Compound & Space group & Functional & Unit cell volume [Å³] & Number of atoms in the cell & Volume per atom [Å³] \\
\hline
ZrWSi4 & P2, no. 3 & MACE-MPA-0 (machine-learned potential) & 267.3 & 18 & 14.85 \\